compound  symmetry  method  result
Pd4Pt4Al  I4/mmm  r2SCAN  interband contribution to ε_2 at 3 eV 11; interband contribution to ε_2 at 5 eV 5.2
Ti3SnC  Cmcm  r2SCAN  interband contribution to ε_2 at 3 eV 14; interband contribution to ε_2 at 5 eV 12
Sc6Ge2As3Te  C2/m  r2SCAN  interband contribution to ε_2 at 3 eV 13; interband contribution to ε_2 at 5 eV 8.1
Ca5ZnGa4  P4/mmm  r2SCAN  interband contribution to ε_2 at 0.5 eV 42; interband contribution to ε_2 at 0.75 eV 23; interband contribution to ε_2 at 1 eV 16; interband contribution to ε_2 at 1.25 eV 14; interband contribution to ε_2 at 1.5 eV 17; interband contribution to ε_2 at 2 eV 8.9
cubic AgMg3Se4  #221  r2SCAN  interband contribution to ε_2 at 3 eV 0.22; interband contribution to ε_2 at 5 eV 8.4
rhombohedral Gd2Zn17  #166  r2SCAN  interband contribution to ε_2 at 0.5 eV 89; interband contribution to ε_2 at 0.75 eV 64; interband contribution to ε_2 at 1 eV 44; interband contribution to ε_2 at 1.25 eV 33; interband contribution to ε_2 at 1.5 eV 34; interband contribution to ε_2 at 2 eV 28
orthorhombic AlTiZn6  #65  r2SCAN  interband contribution to ε_2 at 0.5 eV 43; interband contribution to ε_2 at 0.75 eV 51; interband contribution to ε_2 at 1 eV 47; interband contribution to ε_2 at 1.25 eV 40; interband contribution to ε_2 at 1.5 eV 42; interband contribution to ε_2 at 2 eV 35
tetragonal Ba2SbTe5  #107  r2SCAN+rVV10  interband contribution to ε_2 at 3 eV 5.1; interband contribution to ε_2 at 5 eV 9.3
orthorhombic Au4La3Si4  #71  r2SCAN  interband contribution to ε_2 at 0.5 eV 34; interband contribution to ε_2 at 0.75 eV 20; interband contribution to ε_2 at 1 eV 23; interband contribution to ε_2 at 1.25 eV 30; interband contribution to ε_2 at 1.5 eV 23; interband contribution to ε_2 at 2 eV 22
orthorhombic Cu6HfSc5  #65  r2SCAN  interband contribution to ε_2 at 0.5 eV 86; interband contribution to ε_2 at 0.75 eV 45; interband contribution to ε_2 at 1 eV 17; interband contribution to ε_2 at 1.25 eV 10; interband contribution to ε_2 at 1.5 eV 8.5; interband contribution to ε_2 at 2 eV 7.8
orthorhombic ordered ZnIn0.5Ga2.5  #71  r2SCAN  interband contribution to ε_2 at 3 eV 9.3; interband contribution to ε_2 at 5 eV 1.9
Pd4Cu3Sb  Pmma  r2SCAN  interband contribution to ε_2 at 0.5 eV 53; interband contribution to ε_2 at 0.75 eV 50; interband contribution to ε_2 at 1 eV 43; interband contribution to ε_2 at 1.25 eV 30; interband contribution to ε_2 at 1.5 eV 25; interband contribution to ε_2 at 2 eV 16
BiPtInO6  P42nm  r2SCAN  interband contribution to ε_2 at 3 eV 6.0; interband contribution to ε_2 at 5 eV 4.9
Heusler GaPd2Sc  -  r2SCAN  interband contribution to ε_2 at 3 eV 8.3; interband contribution to ε_2 at 5 eV 8.8
trigonal Be8Mo3Re  #156  r2SCAN  interband contribution to ε_2 at 3 eV 21; interband contribution to ε_2 at 5 eV 9.7
tetragonal PdRhZr4  #123  r2SCAN  interband contribution to ε_2 at 0.5 eV 67; interband contribution to ε_2 at 0.75 eV 44; interband contribution to ε_2 at 1 eV 37; interband contribution to ε_2 at 1.25 eV 31; interband contribution to ε_2 at 1.5 eV 29; interband contribution to ε_2 at 2 eV 30
orthorhombic Ga2La2Pt3  #63  r2SCAN  interband contribution to ε_2 at 0.5 eV 92; interband contribution to ε_2 at 0.75 eV 47; interband contribution to ε_2 at 1 eV 31; interband contribution to ε_2 at 1.25 eV 24; interband contribution to ε_2 at 1.5 eV 18; interband contribution to ε_2 at 2 eV 14
orthorhombic Ge5La2  #65  r2SCAN  interband contribution to ε_2 at 0.5 eV 57; interband contribution to ε_2 at 0.75 eV 52; interband contribution to ε_2 at 1 eV 36; interband contribution to ε_2 at 1.25 eV 32; interband contribution to ε_2 at 1.5 eV 25; interband contribution to ε_2 at 2 eV 19
Ru5AlSi4  P4/mmm  r2SCAN  interband contribution to ε_2 at 3 eV 14; interband contribution to ε_2 at 5 eV 7.5
cubic Ir4LaSr  #216  r2SCAN  interband contribution to ε_2 at 3 eV 11; interband contribution to ε_2 at 5 eV 7.6
tetragonal RuVW  #129  r2SCAN  interband contribution to ε_2 at 0.5 eV 53; interband contribution to ε_2 at 0.75 eV 70; interband contribution to ε_2 at 1 eV 73; interband contribution to ε_2 at 1.25 eV 60; interband contribution to ε_2 at 1.5 eV 57; interband contribution to ε_2 at 2 eV 37
tetragonal Au2PuSi2  #139  r2SCAN  interband contribution to ε_2 at 0.5 eV 56; interband contribution to ε_2 at 0.75 eV 35; interband contribution to ε_2 at 1 eV 27; interband contribution to ε_2 at 1.25 eV 27; interband contribution to ε_2 at 1.5 eV 25; interband contribution to ε_2 at 2 eV 17
tetragonal ordered Mg0.75Zn0.25Pd  #139  r2SCAN  interband contribution to ε_2 at 0.5 eV 27; interband contribution to ε_2 at 0.75 eV 17; interband contribution to ε_2 at 1 eV 12; interband contribution to ε_2 at 1.25 eV 8.6; interband contribution to ε_2 at 1.5 eV 7.5; interband contribution to ε_2 at 2 eV 8.3
Ni6AlGe  P4/mmm  r2SCAN  interband contribution to ε_2 at 0.5 eV 35; interband contribution to ε_2 at 0.75 eV 57; interband contribution to ε_2 at 1 eV 75; interband contribution to ε_2 at 1.25 eV 67; interband contribution to ε_2 at 1.5 eV 49; interband contribution to ε_2 at 2 eV 26